Computed values

Within r2SCAN meta-GGA, Au2SbTe (R-3m) is found to have a colour CIELAB (L*) of 88, a colour CIELAB (a*) of 4, a colour CIELAB (b*) of 1 and a colour CIELAB (C*) of 4.

Within r²SCAN+U, NiRhF4 (P-1) is found to have a volume of 11.6 Å³/atom.

La3RuGe (Pm) was studied in r2SCAN meta-GGA, where its magnetisation equals 0.016 T and its spin polarisation at Fermi level equals 2 %.

SrNi2In3 (P6/mmm) was studied in r2SCAN meta-GGA, where its formation energy equals -0.29 eV/atom.

Within r²SCAN+rVV10 with HSE06 band edges, a F dopant on a Se site in In3AsSe6 (P-1) (lattice site 2i, frac. coords [0.26, 0.95, 0.09]) is found to have a zero phonon line (electron capture at charge 0) of 0.85 eV, a relaxation energy (electron capture at charge 0) of 0.58 eV, a mean phonon energy (electron capture at charge 0) of 17 meV, a lower bound on the Huang Rhys factor (electron capture at charge 0) of 35.3 and a classical barrier to nonradiative capture (electron capture at charge 0) of 0.03 eV.

Within r2SCAN meta-GGA, Ho3Tl5 (Cmcm) is found to have a shear modulus of 23.5 GPa, a Young's modulus of 62.6 GPa, a Poisson ratio of 0.33, a density of 12 g/cm³, a hydrostatic bulk modulus of 62.6 GPa and a universal anisotropy index of 0.35.

Within r²SCAN shifted to the HSE06 gap, CsPr(CO3)2 (P-1) is found to have a refractive index at 589 nm (at 20° from b) of 1.66, a refractive index at 589 nm (at 40° from a) of 1.68 and a refractive index at 589 nm (at 23° from c) of 1.73.

The (0 0 1) face of YRh2Ge2 (I4/mmm) (a half-occupied layer of Y termination above Ge) was studied in r2SCAN meta-GGA, where its outer atoms move out from slab middle (Y) equals -0.54 Å.

Ba3ThSe7 (Imm2) was studied in r²SCAN+rVV10, where its lattice thermal conductivity along a at 300 K by the Boltzmann equation in r2SCAN equals 1.76 W/(m K), its lattice thermal conductivity along b at 300 K by the Boltzmann equation in r2SCAN equals 1.44 W/(m K), its lattice thermal conductivity along c at 300 K by the Boltzmann equation in r2SCAN equals 1.32 W/(m K), its free path beyond which half of the heat is carried at 300 K by the Boltzmann equation in r2SCAN equals 23.1 nm, its mean lattice thermal conductivity with one isotope of each element at 300 K by the Boltzmann equation in r2SCAN equals 1.52 W/(m K) and its share of the heat-carrying phonons' scattering that is by four-phonon collisions at 300 K by the Boltzmann equation in r2SCAN equals 7.0 %.

Within HSE06 hybrid DFT, In2Sc2Zr (I4/mmm) is found to have a theoretical band gap of 0.00 eV.

Within r²SCAN + SOC, free holes in Ba4SnF10 (I4/m) (remark: The holes are so heavy that they may hop rather than move in bands, which the calculation assumes) is found to have a highest power factor over relaxation time (300 K) of 8.5 ×10¹⁰ W/(m K² s), a highest power factor over relaxation time (600 K) of 8.2 ×10¹⁰ W/(m K² s) and a highest power factor over relaxation time (900 K) of 6.8 ×10¹⁰ W/(m K² s).

Within r2SCAN meta-GGA, 119Sn Mössbauer spectroscopy of BaPtZnSn2 (P4/nmm) is found to have a mean isomer shift against CaSnO3 or SnO2 of 1.87 mm/s.

the Fd-3m ZrMo2 (100)/P2_1/c La2Si2O7 (011) interface was studied in r²SCAN+rVV10 with HSE06 band edges (remark: this method failed a lab check: a barrier's change between two metals on one substrate), where its electron barrier equals 2.80 eV and its hole barrier equals 4.15 eV.

Within r2SCAN meta-GGA, In3Ga4 (I4/mmm) is found to have a resistivity times mean free path along worst axis of 10.0 ×10⁻¹⁶ Ω m².

Within rSCAN, ordered Sn0.25Si0.25Ge0.5 (P3m1) (remark: doubtful: the average over energy may be far from the value at the Fermi level itself, and can even change the other way) is found to have a density of states within about 0.2 eV of the Fermi level of 0.050 states/eV per atom.

Hf10Si7 (P-31m) was studied in r2SCAN meta-GGA, where its states at Fermi level with spin-orbit coupling equals 0.42 per eV per atom and its cohesive energy with spin-orbit coupling equals 6.22 eV/atom.